First-principles data

Q: What does DFT (PBE) give for GdMgAu2 [P63/mmc]?
A: The magnetic moment is 0.00 μB per formula unit.

Q: What does vdW-DF-cx give for Sr2YFeO6 [Fm-3m] (remark: not the ground state)?
A: The total magnetic moment is 3.0 μB/formula unit.

Task: estimate the DFT (PBE) result for NiAs-type chromium(II) telluride.
Answer: net moment per formula unit 3.60 μB

Task: estimate the r²SCAN+U result for LiNi4FeF12 [I41md].
Answer: magnetic moment 0.00 μB/formula unit

Task: estimate the r2SCAN meta-GGA result for LiMn6Ga2Ge4 [Amm2].
Answer: M_tot per f.u. 0.00 μB

Q: What does r2SCAN meta-GGA give for Mg3Fe3Ti2O12 [P1]?
A: The net moment is 12.0 μB/formula unit.

Q: What does r2SCAN meta-GGA give for Ni3Al2 [P4/mmm]?
A: The total spin moment per formula unit is 0.23 μB.

Task: estimate the r²SCAN+rVV10 result for RbMn2AsTe [I4mm].
Answer: magnetic moment per formula unit 0.00 μB

Q: What does r2SCAN meta-GGA give for ZrNi2Zn [Fm-3m]?
A: The total magnetic moment per formula unit is 0.00 μB.

Task: estimate the DFT (PBE) result for Heusler CrFe2Al (remark: other calculations of this phase find no net moment).
Answer: total magnetic moment 0.97 μB/formula unit

Task: estimate the r2SCAN meta-GGA result for Ca2MgNi2 [P4/mbm].
Answer: total magnetic moment 0.19 μB per formula unit

Q: What does r2SCAN meta-GGA give for monoclinic Li2SnO3 [C2/c]?
A: The total spin moment is 0.00 μB per formula unit.

Q: What does r²SCAN+U give for Ba2CoRuO6 [P-3m1]?
A: The total spin moment is 0.00 μB/formula unit.

Q: What does PBE+U give for MnI3O9 [P21] (remark: another spin order may be lower)?
A: The net magnetic moment is 4.00 μB per formula unit.

Task: estimate the r2SCAN meta-GGA result for KPd2H2 [P-3m1].
Answer: magnetic moment 0.00 μB/formula unit

Task: estimate the r2SCAN meta-GGA result for CsNa2Ag3P2 [R-3m].
Answer: net magnetic moment 0.00 μB per formula unit

Q: What does r2SCAN meta-GGA give for alpha-Sr2VO4 [I4/mmm] (remark: other calculations of this phase find no net moment)?
A: The magnetic moment is 1.00 μB/formula unit.

Q: What does r²SCAN+rVV10 give for RaZrSe3 [Pm-3m]?
A: The magnetic moment is 0.00 μB/formula unit.

Q: What does r2SCAN meta-GGA give for MnRuP4 [P2/m] (remark: another spin order may be lower)?
A: The magnetic moment per formula unit is 1.00 μB.

Q: What does r2SCAN meta-GGA give for V2CoB2 [P4/mbm]?
A: The total magnetic moment is 2.4 μB per formula unit.

Task: estimate the HSEsol result for KSr3SiCl3 [Pm-3m].
Answer: total magnetic moment 0.00 μB per formula unit

Task: estimate the r2SCAN meta-GGA result for MnPtO4 [I41md] (remark: not the ground state).
Answer: total magnetic moment per formula unit 3.01 μB

Q: What does r2SCAN meta-GGA give for NaCr3Se3 [P63/m]?
A: The total spin moment is 0.00 μB per formula unit.

Q: What does r2SCAN meta-GGA give for Lu3Au3Sb4 [I-43d]?
A: The net moment is 0.00 μB/formula unit.

Q: What does r2SCAN meta-GGA give for Zr2Nb3Fe7 [P-3m1] (remark: the magnetic order is undecided)?
A: The magnetic moment is 2.76 μB/formula unit.

Task: estimate the r2SCAN meta-GGA result for NaNi5O6 [C2/m].
Answer: magnetic moment 9.0 μB per formula unit

Task: estimate the r2SCAN meta-GGA result for Mn2In9 [P21/c].
Answer: magnetic moment 0.00 μB per formula unit

Task: estimate the HSE06+D3 result for InGaO2 [I4/mcm].
Answer: total spin moment per formula unit 0.00 μB

Q: What does r2SCAN meta-GGA give for Cs2PbSi [P-42c]?
A: The net magnetic moment is 0.00 μB per formula unit.

Task: estimate the HISS result for ScTiIn [Cmcm] (remark: other calculations of this phase find no net moment).
Answer: magnetic moment 2.03 μB per formula unit

Q: What does HSE06+D3 give for thallous nitrite [Amm2]?
A: The total magnetic moment is 0.00 μB per formula unit.

Task: estimate the r²SCAN+rVV10 result for LaBi3O6 [P-1].
Answer: net magnetic moment 0.00 μB/formula unit